{"formula": "Ca2BiHfO6", "sg": "R3, No. 146", "xc": "DFT-HSE06", "largest sphere-integrated O moment magnitude [μ_B]": 0.16, "largest sphere-integrated Bi moment magnitude [μ_B]": 0.12}
{"formula": "LuTiO3Br", "sg": "C2/m", "xc": "DFT-r2SCAN", "average Bader charge of Lu [e]": 2.18, "average Bader charge of Ti [e]": 2.34, "average Bader charge of O [e]": -1.26, "average Bader charge of Br [e]": -0.73}
{"formula": "ZnBeTe2", "sg": "Pmn21", "case": "holes", "xc": "HSE06 + SOC", "Seebeck coefficient S at T = 300 K and doping concentration 1e+18 cm⁻³ [μV/K]": 400, "Seebeck coefficient S at T = 300 K and doping concentration 1e+19 cm⁻³ [μV/K]": 221, "Seebeck coefficient S at T = 300 K and doping concentration 1e+20 cm⁻³ [μV/K]": 95, "Seebeck coefficient S at T = 300 K and doping concentration 1e+21 cm⁻³ [μV/K]": 25}
{"formula": "TiTeSe4", "sg": "Imma, No. 74", "xc": "r2SCAN+rVV10", "energy offset between the first and second valence bands [eV]": 0.44}
{"formula": "LaPd4Zn", "sg": "Cmmm", "case": "-3% biaxial strain in the (100) plane", "xc": "DFT-PBEsol", "remark": "without LO-TO splitting", "highest-frequency Γ mode without LO–TO splitting [cm⁻¹]": 277}
{"formula": "Sb2Se3(100) (Pnma)/BAs(110) (F-43m) heterojunction", "xc": "r2SCAN+rVV10 with HSE06 band edges", "VBO (film − the substrate) [eV]": -0.607, "CBO (film − the substrate) [eV]": -1.02}
{"formula": "SrRu2AsP", "sg": "I4mm, No. 107", "xc": "DFT-r2SCAN", "electric field gradient Vzz at Sr [×10²¹ V/m²]": -4.81, "η of the EFG at Sr": 0.00, "Sr quadrupolar coupling constant CQ (absolute value) [MHz]": 35.5, "Sr NQR frequency ν_NQR (highest line) [MHz]": 5.91, "electric field gradient Vzz at Ru [×10²¹ V/m²]": 4.95, "η of the EFG at Ru": 0.38}
{"formula": "KHgF2", "sg": "Pm", "xc": "DFT-r2SCAN", "CB effective mass me* at 5° from the a* direction [m_e]": 0.75, "electron mass parallel to the b-axis [m_e]": 1.2, "electron effective mass in a direction tilted 5 degrees from the c axis [m_e]": 2.2}
{"formula": "Sc2CoRhGa4", "sg": "Amm2, No. 38", "xc": "DFT-r2SCAN", "worst-axis ρ0λ [×10⁻¹⁶ Ω m²]": 20.8}
{"formula": "Y3Pt2Zn3", "sg": "P-62m, No. 189", "xc": "DFT-r2SCAN", "density of electronic states at εF [per eV per atom]": 0.61}
{"formula": "BiMgRuO6", "sg": "P-31c, No. 163", "xc": "DFT-r2SCAN", "Mg quadrupolar coupling constant CQ (absolute value) [MHz]": 1.87, "Mg NQR frequency ν_NQR (highest line) [MHz]": 0.542, "electric field gradient Vzz at Ru [×10²¹ V/m²]": 1.08, "η of the EFG at Ru": 0.36, "Ru quadrupolar coupling constant CQ (absolute value) [MHz]": 12.0, "Ru NQR frequency ν_NQR (highest line) [MHz]": 3.50}
{"formula": "amorphous Ge20As16Ga15Se28.4S20.6", "xc": "DFT-HSE06", "remark": "a learned potential made the glass", "calculated bandgap without tail states [eV]": 2.156}
{"formula": "Zr2Ga3(120) slab", "sg": "Fdd2, No. 43", "xc": "r2SCAN+rVV10", "WF [eV]": 4.40}
{"formula": "Li15Pd4", "sg": "I-43d, No. 220", "case": "Si as a dilute alloying solute", "xc": "DFT-r2SCAN", "remark": "it replaces Pd; with a chemical potential of -1.1 eV for the replaced atom", "ΔH_sol (elemental solute reference) [eV]": -0.97}
{"formula": "Ca3P4", "sg": "Fdd2, No. 43", "xc": "r2SCAN+rVV10", "formation enthalpy [eV atom⁻¹]": -1.15}
{"formula": "TaAgS2(10-10) slab", "sg": "P6_3/mmc, No. 194", "case": "14.2 Å thin film", "xc": "DFT-HSE06", "calculated band gap Eg [eV]": 0.00}
{"formula": "GaAl3N4", "sg": "Amm2, No. 38", "xc": "PBEsol+D3(BJ)", "average volume per atom [Å^3/atom]": 10.5}
{"formula": "NbSi2–Ge(110) interface", "xc": "r2SCAN with HSE06 band edges", "n-type Schottky barrier [eV]": 0.70, "p-type Schottky barrier [eV]": -0.05}
{"formula": "La5Al2Sn5", "sg": "C2/m, No. 12", "xc": "DFT-r2SCAN", "shortest Al–Sn bond length [Å]": 2.68, "closest Sn–Sn contact distance [Å]": 3.10, "shortest La–Sn bond length [Å]": 3.30, "shortest La–Al bond length [Å]": 3.35}
{"formula": "Ca5SnSe6", "sg": "C2/m, No. 12", "xc": "r2SCAN+rVV10", "average Bader charge of Ca [e]": 1.50, "average Bader charge of Sn [e]": 0.97, "average Bader charge of Se [e]": -1.41}
{"formula": "thallous fluoride (TlF)", "sg": "P4/nmm, No. 129", "xc": "r2SCAN + SOC", "valence-band spin-splitting energy [meV]": 0.00, "coefficient α of the SOC-induced valence-band spin splitting [eV Å]": 0.00, "SOC-induced conduction-band spin splitting [meV]": 0.00, "spin-splitting parameter α of the conduction band [eV Å]": 0.00}
{"formula": "PuFeZn2H8", "sg": "P-3m1", "xc": "DFT-r2SCAN", "formation enthalpy [eV atom⁻¹]": -0.13}
{"formula": "Ca5B3N6", "sg": "Im-3m, No. 229", "xc": "DFT-r2SCAN", "B0 [GPa]": 96}
{"formula": "BaCu6Ge2", "sg": "P4/mmm, No. 123", "xc": "DFT-r2SCAN", "interband contribution to ε2 at 3 eV": 6.0, "interband contribution to ε2 at 5 eV": 6.4}
{"formula": "TaCoNiGa", "sg": "F-43m, No. 216", "xc": "DFT-r2SCAN", "Re(ε) at 633 nm": 6.1, "imaginary part of the dielectric constant at a wavelength of 633 nm": 16}
{"formula": "Hf2Ru6B", "sg": "Fm-3m, No. 225", "xc": "DFT-r2SCAN", "G [GPa]": 107, "Young's modulus E [GPa]": 283, "lateral contraction ratio ν": 0.32, "volumetric mass density [g cm⁻³]": 12.6, "incompressibility K [GPa]": 259, "elastic anisotropy index Aᵁ": 0.32}
{"formula": "CuHg2AlSe4", "sg": "I-4", "xc": "DFT-HSE06", "electron effective mass [m_e]": 0.08}
{"formula": "CsAgCuVTe4", "sg": "Ama2, No. 40", "xc": "r2SCAN+rVV10", "calculated smallest direct gap [eV]": 0.78}
{"formula": "NaFe3V3O12", "sg": "P1, No. 1", "xc": "r2SCAN+U", "stiffness coefficient c44 [GPa]": 32.8, "stiffness coefficient c55 [GPa]": 33.8, "stiffness coefficient c66 [GPa]": 39.1, "stiffness coefficient c14 [GPa]": -4.9, "stiffness coefficient c15 [GPa]": -5.2, "stiffness coefficient c16 [GPa]": 2.3}
{"formula": "SrLaRh2N2", "sg": "P-4m2, No. 115", "xc": "DFT-r2SCAN", "density of states within about 0.2 eV of the Fermi energy [states/eV per atom]": 0.330}
{"formula": "Ge2ZnO2Cl2", "sg": "C2/m", "xc": "DFT (LDA)", "remark": "doubtful: it includes the strain energy of another functional's geometry", "formation enthalpy [eV atom⁻¹]": -1.33}
{"formula": "antifluorite Mg2Ge", "sg": "Fm-3m", "case": "B on Ge's site, in the growth that favours it most", "xc": "r2SCAN with HSE06 band edges", "E_form (EF at midgap) [eV]": 1.35}